formula & symmetry & system & theory & remark & result \\
\hline
Lu2Ir3Si5 & Ibam & - & r2SCAN meta-GGA & metallic, and in good metals electrons carry most of the heat & electronic thermal conductivity by Wiedemann Franz at 300 K 7.7 W/(m K); bulk over shear modulus 2.80; longitudinal sound speed 4.94 km/s; transverse sound speed 2.43 km/s; mean sound speed 2.73 km/s; Debye temperature 321 K; minimum lattice thermal conductivity 0.85 W/(m K) \\
SrMgGa4 & P6/mmm & - & r2SCAN meta-GGA & metallic, and in good metals electrons carry most of the heat & electronic thermal conductivity by Wiedemann Franz at 300 K 27 W/(m K); bulk over shear modulus 3.08; longitudinal sound speed 3.75 km/s; transverse sound speed 1.78 km/s; mean sound speed 2.00 km/s; Debye temperature 216 K; minimum lattice thermal conductivity 0.53 W/(m K) \\
tetragonal Pt$_{3}$Mn & I4/mmm, no. 139 & - & r2SCAN meta-GGA & metallic, and in good metals electrons carry most of the heat & electronic thermal conductivity by Wiedemann Franz at 300 K (PBEsol) 32 W/(m K); bulk over shear modulus 2.52; longitudinal sound speed 4.39 km/s; transverse sound speed 2.23 km/s; mean sound speed 2.50 km/s; Debye temperature 302 K; minimum lattice thermal conductivity 0.81 W/(m K) \\
B20 nickel monosilicide & P2$_{1}$3, no. 198 & for T = 300 K & r2SCAN meta-GGA & metallic, and in good metals electrons carry most of the heat; the lattice part leaves out scattering by electrons, so may be too high & electronic thermal conductivity by Wiedemann Franz at 300 K 21 W/(m K); lattice thermal conductivity 3.5 W/(m K); isotopically pure lattice thermal conductivity 3.5 W/(m K); lattice thermal conductivity in 100 nm grains 2.9 W/(m K); lattice thermal diffusivity 1.0 mm²/s; isochoric heat capacity 3.31 MJ/(m³ K); heat capacity weighted anharmonic linewidth percent of frequency 3.0 \\
hexagonal Al$_{2}$Sc & P6$_{3}$/mmc, no. 194 & - & r2SCAN meta-GGA & metallic, and in good metals electrons carry most of the heat & electronic thermal conductivity by Wiedemann Franz at 300 K 45 W/(m K); bulk over shear modulus 1.29; longitudinal sound speed 7.96 km/s; transverse sound speed 4.91 km/s; mean sound speed 5.42 km/s; Debye temperature 616 K; minimum lattice thermal conductivity 1.4 W/(m K) \\
tetragonal Pt$_{3}$YGe & P4mm, no. 99 & - & r2SCAN meta-GGA & metallic, and in good metals electrons carry most of the heat & electronic thermal conductivity by Wiedemann Franz at 300 K 40 W/(m K); bulk over shear modulus 2.49; longitudinal sound speed 3.90 km/s; transverse sound speed 2.00 km/s; mean sound speed 2.24 km/s; Debye temperature 251 K; minimum lattice thermal conductivity 0.63 W/(m K) \\
orthorhombic In$_{11}$Sr$_{3}$ & Immm, no. 71 & - & r2SCAN meta-GGA & metallic, and in good metals electrons carry most of the heat & electronic thermal conductivity by Wiedemann Franz at 300 K 20 W/(m K); bulk over shear modulus 3.20; longitudinal sound speed 2.99 km/s; transverse sound speed 1.40 km/s; mean sound speed 1.58 km/s; Debye temperature 154 K; minimum lattice thermal conductivity 0.35 W/(m K) \\
La2Ni2Au & Cmmm & - & r2SCAN meta-GGA & metallic, and in good metals electrons carry most of the heat & electronic thermal conductivity by Wiedemann Franz at 300 K 21 W/(m K); bulk over shear modulus 3.82; longitudinal sound speed 3.41 km/s; transverse sound speed 1.50 km/s; mean sound speed 1.70 km/s; Debye temperature 182 K; minimum lattice thermal conductivity 0.46 W/(m K) \\
TiNiSb & F-43m & - & r2SCAN meta-GGA & metallic, and in good metals electrons carry most of the heat & electronic thermal conductivity by Wiedemann Franz at 300 K 14 W/(m K); bulk over shear modulus 2.01; longitudinal sound speed 5.47 km/s; transverse sound speed 2.99 km/s; mean sound speed 3.34 km/s; Debye temperature 384 K; minimum lattice thermal conductivity 0.95 W/(m K) \\
hexagonal Ga$_{3}$CuMg$_{3}$Ge$_{2}$ & P$\bar{6}$2m, no. 189 & - & r2SCAN meta-GGA & metallic, and in good metals electrons carry most of the heat & electronic thermal conductivity by Wiedemann Franz at 300 K 41 W/(m K); bulk over shear modulus 2.13; longitudinal sound speed 4.74 km/s; transverse sound speed 2.54 km/s; mean sound speed 2.84 km/s; Debye temperature 326 K; minimum lattice thermal conductivity 0.81 W/(m K) \\
La2SbSe & R-3m & - & r2SCAN+rVV10 & metallic, and in good metals electrons carry most of the heat & electronic thermal conductivity by Wiedemann Franz at 300 K (r2SCAN) 26 W/(m K); bulk over shear modulus 1.81; longitudinal sound speed 4.23 km/s; transverse sound speed 2.39 km/s; mean sound speed 2.66 km/s; Debye temperature 251 K; minimum lattice thermal conductivity 0.50 W/(m K) \\
hexagonal Ti$_{4}$AsN$_{2}$S & P$\bar{6}$m2, no. 187 & - & r2SCAN meta-GGA & metallic, and in good metals electrons carry most of the heat & electronic thermal conductivity by Wiedemann Franz at 300 K 31 W/(m K); bulk over shear modulus 1.49; longitudinal sound speed 8.18 km/s; transverse sound speed 4.87 km/s; mean sound speed 5.39 km/s; Debye temperature 692 K; minimum lattice thermal conductivity 1.9 W/(m K) \\
orthorhombic Pt$_{2}$W & Immm, no. 71 & for T = 300 K & r2SCAN meta-GGA & metallic, and in good metals electrons carry most of the heat; the lattice part leaves out scattering by electrons, so may be too high & electronic thermal conductivity by Wiedemann Franz at 300 K 45 W/(m K); lattice thermal conductivity 14 W/(m K); isotopically pure lattice thermal conductivity 15 W/(m K); lattice thermal conductivity in 100 nm grains 11 W/(m K); lattice thermal diffusivity 5.5 mm²/s; isochoric heat capacity 2.63 MJ/(m³ K); heat capacity weighted anharmonic linewidth percent of frequency 0.55 \\
Sc2IrIn & P4/mmm & - & r2SCAN meta-GGA & metallic, and in good metals electrons carry most of the heat & electronic thermal conductivity by Wiedemann Franz at 300 K 26 W/(m K); bulk over shear modulus 1.87; longitudinal sound speed 4.51 km/s; transverse sound speed 2.52 km/s; mean sound speed 2.81 km/s; Debye temperature 310 K; minimum lattice thermal conductivity 0.73 W/(m K) \\